First-principles data

When HfTi<sub>2</sub>N<sub>2</sub> (space group Immm) is calculated with PBEsol, the conventional cell volume is 120.8 Å³, the number of formula units Z is 2 and the volume per atom is 12.08 Å³.

When La<sub>2</sub>AsN (space group P4/mmm) is calculated with MACE-MPA-0 (machine-learned potential), the unit cell volume (4 atoms) is 97.88 Å³.

When BeSiAs<sub>2</sub> (space group R3m) is calculated with vdW-DF-cx, the volume of the unit cell (hexagonal axes) is 230.8 Å³ and the number of atoms in the cell is 12.

We ran MACE-MPA-0 (machine-learned potential) on Ba<sub>2</sub>HgCu (space group R3m) and found that its unit cell volume (hexagonal axes, Z = 3) is 508.6 Å³ and its volume per atom is 42.38 Å³.

We ran r2SCAN on TiSiO4 (space group I-4m2) and found that its cell volume V (Z = 2) is 120.6 Å³.

When CaScTiPt2 (space group I-4m2) is calculated with PBEsol, the cell volume is 207.4 Å³ and the number of formula units Z is 2.

We ran r2SCAN+rVV10 on Cd<sub>2</sub>In<sub>4</sub>Sn<sub>2</sub>AsP<sub>7</sub> (space group Cm) and found that its volume of the conventional unit cell is 820.5 Å³ and its number of formula units Z is 2.

When InLi2RbBr6 (space group R-3) is calculated with r2SCAN+rVV10, the cell volume V (hexagonal axes) is 958.8 Å³ and the number of formula units Z is 3.

We ran PBEsol on CsCl-type CsH (space group Pm-3m) and found that its unit-cell volume is 51.68 Å³ and its number of atoms in the cell is 2.

When Na<sub>2</sub>B<sub>8</sub>O<sub>13</sub> (space group P2<sub>1</sub>/c) is calculated with HSEsol, the cell volume V is 965.1 Å³, the number of formula units Z is 4 and the volume per atom is 10.49 Å³.

When KCuPuCl<sub>6</sub> (space group P-1) is calculated with r2SCAN+U+rVV10, the cell volume (Z = 2) is 509.9 Å³.

When Li<sub>3</sub>Mg<sub>2</sub>PdO<sub>6</sub> (space group C2/m) is calculated with r2SCAN, the unit cell volume (24 atoms) is 217.9 Å³.